r2SCAN+U gives NiMn3Am4O12 (P-1) a saturation magnetisation μ_0M_s of 0.55 T.

r2SCAN+U predicts that Ca2FeAl2Si3O13 (P21/m, monoclinic) has an energy above the convex hull of 58 meV atom⁻¹ and a ρ of 3.47 g/cm3.

r2SCAN shifted to the HSE06 gap predicts that Cu2Zn3(AsO4)4 (P1) has a real part of the refractive index at 589 nm with the electric field 20° off the b axis of 1.92, an index of refraction at 589 nm approximately perpendicular to the bc-plane of 2.44 and a principal index of refraction at λ = 589 nm with vibration direction 30° from c of 3.18.

DFT-r2SCAN predicts that BaPt3Ga2 intermetallic (P6/mmm, hexagonal) has a ρλ along the worst axis of 35.7 ×10⁻¹⁶ Ω m².

DFT-r2SCAN predicts that Mo2Fe3Ni intermetallic (P63/mmc, hexagonal) has a main component V_zz of the EFG tensor at Ni of 2.36 ×10²¹ V/m², a Ni-site field-gradient asymmetry parameter of 0.00, a modulus of the nickel nuclear quadrupole coupling e²Qq/h of 9.24 MHz and a highest-frequency Ni NQR line of 4.62 MHz.

HSE06 + SOC predicts that electrons as charge carriers in delafossite CuInO2 has a highest power factor normalised by the relaxation time at 300 K of 2.8 ×10¹⁰ W/(m K² s), a highest power factor normalised by the relaxation time at 600 K of 8.0 ×10¹⁰ W/(m K² s) and a highest power factor normalised by the relaxation time at 900 K of 14 ×10¹⁰ W/(m K² s).

PBE0 gives Si on Hf's site next to interstitial F in monoclinic HfO2 (P21/c) (remark: some electrons of Si_Hf–F_i(-3) may be the host's own; Si_Hf–F_i can rearrange into a lower defect) an E(−/3−) - E_VBM of 5.62 eV.

DFT-r2SCAN predicts that La2Cu3Zn (Fmmm) has a La 5d partial density of states at the Fermi level per eV per La atom of 1.01, a La 4f partial density of states at the Fermi level per eV per La atom of 0.13, a Cu 3d partial density of states at the Fermi level per eV per Cu atom of 0.062 and a Zn 3d partial density of states at the Fermi level per eV per Zn atom of 0.008.

DFT-PBEsol gives VNi2Zn3 intermetallic (P4/mmm, tetragonal) an average DOS within approximately ±0.4 eV of the Fermi level of 0.639 states/eV per atom.

r2SCAN+rVV10 predicts that neutral calcium on the lanthanum site in CaLaCo4 intermetallic (F-43m, cubic) (24 atoms/cell) has an average DOS within approximately ±0.4 eV of the Fermi level of 0.861 states/eV per atom, a spin polarisation of the electronic states near the Fermi level of -65.17 %, a net μ_spin per cell of 19.91 Bohr magnetons and a maximum spin magnetic moment on a single atom of 1.668 Bohr magnetons.

r2SCAN + SOC predicts that Ba2Rh3 (P-3m1) has a spin magnetization of 0.11 T.

DFT-r2SCAN predicts that TaPd5Zn4 intermetallic (P4/mmm, tetragonal) has a DOS at E_F with SOC of 0.34 per eV per atom.

G0W0 from r2SCAN, with the vacuum from r2SCAN predicts that a (0001)-oriented surface of Mg4Sb2O9 (P-3c1, trigonal) has a surface G₀W₀ ionization energy (IE) of the lowest-energy facet of 7.49 eV and a surface one-shot GW electron affinity at the most stable facet of 1.66 eV.

DFT-HSE06 predicts that BaCa2Sn intermetallic (Cmcm, orthorhombic) (ε_biax = +1.6% in the (001) plane, all other strains zero) has an average DOS within approximately ±0.2 eV of the Fermi level of 0.217 states/eV per atom, an E(ε) − E(0) of 3.635 meV atom⁻¹ and a direction-averaged in-plane stress σ_ip (positive for tension) of 0.860 GPa.

DD-RSH-CAM with spin-orbit coupling predicts that the zinc beryllium telluride Zn3BeTe4 (P-43m, cubic) has a calculated band-gap energy of 2.86 eV.

DFT-r2SCAN predicts that YZrRu2 (P4/mmm) has a modulus of rigidity of 69.9 GPa, a modulus of elasticity of 182 GPa, a Poisson's ratio σ of 0.30, a ρ of 8.63 g/cm3, an inverse volume compressibility of 152 GPa and an A^U of 0.49.

r2SCAN+U predicts that the sodium lanthanum cobalt oxide NaLaCo2O5 (P21/m, monoclinic) has an E_f of -2.07 eV/atom.

r2SCAN+rVV10 gives C18H13BrSe (P-1, triclinic) a Bader partial charge averaged over C sites of -0.05 e, a Bader partial charge averaged over H sites of 0.05 e, a Bader partial charge averaged over Se sites of 0.32 e and a Bader partial charge averaged over Br sites of -0.10 e.

DFT-HSE06 predicts that a fluorine atom occupying a tellurium lattice site in CuGaTeS (Cc, monoclinic) has an E(+/−) - E_VBM of 1.00 eV and an E_CBM - E(+/−) of 0.63 eV.

DFT-r2SCAN gives La2MgNi4Ga3 intermetallic (P-4m2, tetragonal) a main component V_zz of the EFG tensor at La of -4.38 ×10²¹ V/m², a La-site field-gradient asymmetry parameter of 0.48, a modulus of the lanthanum nuclear quadrupole coupling e²Qq/h of 21.8 MHz, a highest-frequency La NQR line of 4.56 MHz, a main component V_zz of the EFG tensor at Mg of 0.38 ×10²¹ V/m² and a Mg-site field-gradient asymmetry parameter of 0.00.

DD-RSH-CAM gives a fluorine atom occupying a selenium lattice site in γ-InSe (R3m, rhombohedral) (position 3a, x/a = 0, y/b = 0, z/c = 0.28) an E(+/0) - E_VBM of 1.05 eV, an E_CBM - E(+/0) of 0.39 eV, an E(0/−) - E_VBM of 1.10 eV and an E_CBM - E(0/−) of 0.34 eV.

DFT-r2SCAN predicts that Hf2V3Mo intermetallic (R-3m, rhombohedral) has an ε_2 at 3 eV excluding the intraband (Drude) term of 20 and an ε_2 at 5 eV excluding the intraband (Drude) term of 8.8.

r2SCAN with HSE06 band edges predicts that P on Si's site in K2ZrSi3O9 (P63/m) (remark: further charges may be stable) has a 0–0 transition energy for hole capture starting from charge state 0 of 5.23 eV, a relaxation energy for hole capture in charge state 0 of 1.25 eV, an average vibrational quantum for hole capture by a center of charge 0 of 86 meV, a HR factor S, lower limit (h⁺ capture, charge state 0) of 14.5, a classical activation energy for non-radiative capture of a hole by the defect with charge 0 of 3.14 eV and a vertical emission energy for radiative hole capture by the 0 state of 3.97 eV.

r2SCAN with HSE06 band edges predicts that a lithium atom occupying a magnesium lattice site in huntite (CaMg3(CO3)4) (at the defect's most favorable μ limit) has a defect formation energy E^f for a mid-gap Fermi level of -0.54 eV.